Calculated properties

amorphous InGaZnO4, Re on In's site, mean over sites / HSE (remark: this method failed its lab check; a learned potential made the glass; only 3 of 6 sites gave a value) / effective correlation energy U for charge state +1 0.41 eV
non-crystalline Al25O62.5Si12.5, silver in an interstitial position (Ag_i), arithmetic mean over sites / HSE (remark: this method failed its lab check; a learned potential made the glass; HSE06 spreads holes too much in silica; only 3 of 6 sites gave a value) / effective correlation energy U for charge state +1 4.65 eV